{"formula": "orthorhombic Sn2Al2Ca2O9", "sg": "Pbcn", "xc": "DFT-HSE06", "unit cell volume (60 atoms) [Å³]": 738.0}
{"formula": "orthorhombic V2GeSn", "sg": "Pmm2", "xc": "DFT-r2SCAN", "unit cell volume [Å³]": 154.5, "number of formula units Z": 2}
{"formula": "monoclinic TaNa2CsSe3S", "sg": "Cm", "xc": "DFT-PBEsol", "cell volume [Å³]": 497.6, "number of formula units Z": 2}
{"formula": "monoclinic AlSc3N4", "sg": "C2/m", "xc": "MACE-MPA-0 (machine-learned potential)", "conventional cell volume [Å³]": 172.3, "number of formula units Z": 2, "volume per atom [Å³]": 10.77}
{"formula": "C34H42Cl2N2", "sg": "P-1", "xc": "r²SCAN+rVV10", "conventional cell volume (Z = 1) [Å³]": 678.4}
{"formula": "TlAlPAs", "sg": "P3m1", "xc": "PET-OMat-S (machine-learned potential)", "unit cell volume (Z = 1) [Å³]": 103.1}
{"formula": "rhombohedral Ni4MgSc3", "sg": "R-3m", "xc": "DFT-r2SCAN", "volume of the conventional unit cell (hexagonal axes) [Å³]": 362.9, "number of formula units Z": 3, "volume per atom [Å³]": 15.12}
{"formula": "InCrBr3", "sg": "C2/c", "xc": "r²SCAN+rVV10", "volume of the conventional unit cell (20 atoms) [Å³]": 580.4}